With r2SCAN, we obtain for Al4SiO8 (P21) a volume of the unit cell of 840.8 Å³ and a number of atoms in the cell of 78.

With PBEsol, we obtain for γ-Sn3N4 a volume of the unit cell (56 atoms) of 739.9 Å³.